Compound & Space group & Method & Remark & Result \\
\hline
IrK$_{3}$F$_{7}$ & Cm & r2SCAN shifted to the HSE06 gap & - & computed onset above band gap 0.03 eV; onset of direct absorption at 10 per μm 3.77 eV; direct absorption at 589 nm 0.00 per μm; efficiency of an ideal solar cell 0.5 μm thick by direct absorption 3.9 % \\
UKRbS$_{4}$ & Cmcm & r2SCAN+rVV10 shifted to the HSE06 gap & - & computed onset above band gap 0.13 eV; onset of direct absorption at 10 per μm 1.62 eV; efficiency of an ideal solar cell 0.5 μm thick by direct absorption 29.0 % \\
Pu$_{2}$YRb$_{3}$Se$_{6}$ & C2/m & r2SCAN+rVV10 shifted to the HSE06 gap & - & computed onset above band gap 0.21 eV; onset of direct absorption at 10 per μm 3.77 eV; direct absorption at 589 nm 0.00 per μm; efficiency of an ideal solar cell 0.5 μm thick by direct absorption 7.5 % \\
Sr5TaN5 & Pbcm & r2SCAN shifted to the HSE06 gap & - & computed onset above band gap 0.47 eV; onset of direct absorption at 10 per μm 3.18 eV; direct absorption at 589 nm 0.00 per μm; efficiency of an ideal solar cell 0.5 μm thick by direct absorption 11.6 % \\
Te2Se & Pnnm & r2SCAN+rVV10 shifted to the HSE06 gap & - & computed onset above band gap 0.52 eV; onset of direct absorption at 10 per μm 1.42 eV; direct absorption at 589 nm 68 per μm; efficiency of an ideal solar cell 0.5 μm thick by direct absorption 11.9 % \\
CoCaSrN$_{2}$ & C2/m & r2SCAN shifted to the HSE06 gap & - & computed onset above band gap 0.35 eV; onset of direct absorption at 10 per μm 2.58 eV; direct absorption at 589 nm 0.63 per μm; efficiency of an ideal solar cell 0.5 μm thick by direct absorption 15.2 % \\
BiBa$_{2}$SbS$_{5}$ & Cmc2$_{1}$ & r2SCAN+rVV10 shifted to the HSE06 gap & - & computed onset above band gap 1.08 eV; onset of direct absorption at 10 per μm 2.10 eV; direct absorption at 589 nm 10 per μm; efficiency of an ideal solar cell 0.5 μm thick by direct absorption 7.1 % \\
Na2UN3 & C2/m & r2SCAN shifted to the HSE06 gap + SOC & - & computed onset above band gap 0.02 eV; efficiency of an ideal solar cell 0.5 μm thick by direct absorption 26.7 % \\
TiHfON$_{2}$ & I4mm & r2SCAN shifted to the HSE06 gap & - & computed onset above band gap 0.40 eV; onset of direct absorption at 10 per μm 2.81 eV; direct absorption at 589 nm 0.00 per μm; efficiency of an ideal solar cell 0.5 μm thick by direct absorption 9.6 % \\
AgFe2Br8 & C2/m & r2SCAN+U+rVV10 shifted to the HSE06 gap & - & computed onset above band gap 0.14 eV; onset of direct absorption at 10 per μm 1.01 eV; direct absorption at 589 nm 12 per μm; efficiency of an ideal solar cell 0.5 μm thick by direct absorption 22.8 % \\
O3-CrKS$_{2}$ & - & r2SCAN shifted to the HSE06 gap & - & computed onset above band gap 0.44 eV; onset of direct absorption at 10 per μm 3.06 eV; direct absorption at 589 nm 0.00 per μm; efficiency of an ideal solar cell 0.5 μm thick by direct absorption 4.7 % \\
CeCs$_{2}$Se$_{2}$I$_{2}$ & I4/mmm & r2SCAN+rVV10 shifted to the HSE06 gap & - & computed onset above band gap 0.15 eV; onset of direct absorption at 10 per μm 2.10 eV; direct absorption at 589 nm 10 per μm; efficiency of an ideal solar cell 0.5 μm thick by direct absorption 27.1 % \\
RbSb2 & C2/m & r2SCAN+rVV10 shifted to the HSE06 gap & - & computed onset above band gap 0.71 eV; onset of direct absorption at 10 per μm 1.86 eV; direct absorption at 589 nm 20 per μm; efficiency of an ideal solar cell 0.5 μm thick by direct absorption 15.3 % \\
CsLiPm2S4 & Cmcm & r2SCAN+rVV10 shifted to the HSE06 gap & 4f levels left out & computed onset above band gap 0.44 eV; onset of direct absorption at 10 per μm 3.55 eV; direct absorption at 589 nm 0.00 per μm; efficiency of an ideal solar cell 0.5 μm thick by direct absorption 3.3 % \\
LaPS$_{4}$ & P2$_{1}$/m & r2SCAN+rVV10 shifted to the HSE06 gap & - & computed onset above band gap 0.69 eV; onset of direct absorption at 10 per μm 3.81 eV; direct absorption at 589 nm 0.00 per μm; efficiency of an ideal solar cell 0.5 μm thick by direct absorption 5.1 % \\
InCa$_{3}$P$_{3}$ & Pnma & r2SCAN shifted to the HSE06 gap & - & computed onset above band gap 0.42 eV; onset of direct absorption at 10 per μm 2.69 eV; direct absorption at 589 nm 1.1 per μm; efficiency of an ideal solar cell 0.5 μm thick by direct absorption 16.6 % \\
La$_{2}$HTe$_{2}$F & P$\bar{6}$m2 & r2SCAN shifted to the HSE06 gap & - & computed onset above band gap 0.20 eV; onset of direct absorption at 10 per μm 3.08 eV; direct absorption at 589 nm 0.00 per μm; efficiency of an ideal solar cell 0.5 μm thick by direct absorption 11.8 % \\
ThMgK$_{2}$Te$_{4}$ & P2/m & r2SCAN+rVV10 shifted to the HSE06 gap & - & computed onset above band gap 0.57 eV; onset of direct absorption at 10 per μm 2.81 eV; direct absorption at 589 nm 0.44 per μm; efficiency of an ideal solar cell 0.5 μm thick by direct absorption 14.0 % \\
Li2CeCu2S4 & C2/m & r2SCAN shifted to the HSE06 gap & - & computed onset above band gap 0.10 eV; onset of direct absorption at 10 per μm 2.08 eV; direct absorption at 589 nm 11 per μm; efficiency of an ideal solar cell 0.5 μm thick by direct absorption 27.4 % \\
YPb$_{2}$LiTe$_{4}$ & P2/m & r2SCAN shifted to the HSE06 gap + SOC & - & computed onset above band gap 0.25 eV; onset of direct absorption at 10 per μm 1.72 eV; direct absorption at 589 nm 15 per μm; efficiency of an ideal solar cell 0.5 μm thick by direct absorption 21.3 % \\
C$_{10}$H$_{8}$CoN$_{6}$O$_{4}$S$_{2}$ & P$\bar{1}$ & r2SCAN+rVV10 shifted to the HSE06 gap & - & computed onset above band gap 0.28 eV; onset of direct absorption at 10 per μm 2.90 eV; direct absorption at 589 nm 0.39 per μm; efficiency of an ideal solar cell 0.5 μm thick by direct absorption 15.4 % \\
SnScAuS$_{3}$ & Cmcm & r2SCAN shifted to the HSE06 gap & - & computed onset above band gap 0.72 eV; onset of direct absorption at 10 per μm 1.98 eV; direct absorption at 589 nm 26 per μm; efficiency of an ideal solar cell 0.5 μm thick by direct absorption 13.8 % \\
K3 Rb1 Sb2 Zn1 & P6$_{3}$/mmc & r2SCAN+rVV10 shifted to the HSE06 gap & - & computed onset above band gap 0.32 eV; onset of direct absorption at 10 per μm 2.21 eV; efficiency of an ideal solar cell 0.5 μm thick by direct absorption 20.4 % \\
TiCrAgSe$_{4}$ & Ima2 & r2SCAN shifted to the HSE06 gap & - & computed onset above band gap 0.01 eV; onset of direct absorption at 10 per μm 1.09 eV; direct absorption at 589 nm 26 per μm; efficiency of an ideal solar cell 0.5 μm thick by direct absorption 17.8 % \\
La$_{2}$I$_{5}$ & P2$_{1}$/m & r2SCAN+rVV10 shifted to the HSE06 gap & - & computed onset above band gap 0.17 eV; onset of direct absorption at 10 per μm 1.22 eV; direct absorption at 589 nm 3.4 per μm; efficiency of an ideal solar cell 0.5 μm thick by direct absorption 20.3 % \\
Bi$_{2}$HfCs$_{2}$ & Ibam & r2SCAN shifted to the HSE06 gap + SOC & - & computed onset above band gap 0.21 eV; onset of direct absorption at 10 per μm 1.13 eV; direct absorption at 589 nm 13 per μm; efficiency of an ideal solar cell 0.5 μm thick by direct absorption 14.7 % \\
BiAgOTe & P4/nmm & r2SCAN shifted to the HSE06 gap + SOC & - & computed onset above band gap 0.24 eV; onset of direct absorption at 10 per μm 1.21 eV; direct absorption at 589 nm 31 per μm; efficiency of an ideal solar cell 0.5 μm thick by direct absorption 8.9 % \\
alpha-La$_{2}$S$_{3}$ & - & r2SCAN+rVV10 shifted to the HSE06 gap & - & computed onset above band gap 0.76 eV; onset of direct absorption at 10 per μm 3.18 eV; direct absorption at 589 nm 0.085 per μm; efficiency of an ideal solar cell 0.5 μm thick by direct absorption 11.4 % \\
KBiS2 & R-3m & r2SCAN+rVV10 shifted to the HSE06 gap & - & computed onset above band gap 0.56 eV; onset of direct absorption at 10 per μm 2.98 eV; direct absorption at 589 nm 0.00 per μm; efficiency of an ideal solar cell 0.5 μm thick by direct absorption 7.9 % \\
GaKPo$_{2}$ & I4/mcm & r2SCAN shifted to the HSE06 gap + SOC & - & computed onset above band gap 1.00 eV; onset of direct absorption at 10 per μm 1.62 eV; direct absorption at 589 nm 37 per μm; efficiency of an ideal solar cell 0.5 μm thick by direct absorption 4.3 % \\
Co$_{2}$Ag$_{5}$F$_{12}$ & C2/m & r2SCAN+U shifted to the HSE06 gap & - & computed onset above band gap 0.04 eV; onset of direct absorption at 10 per μm 1.64 eV; direct absorption at 589 nm 24 per μm; efficiency of an ideal solar cell 0.5 μm thick by direct absorption 28.6 % \\
PtCsS$_{2}$ & Cmcm & r2SCAN+rVV10 shifted to the HSE06 gap & - & computed onset above band gap 0.03 eV; onset of direct absorption at 10 per μm 0.82 eV; efficiency of an ideal solar cell 0.5 μm thick by direct absorption 24.7 % \\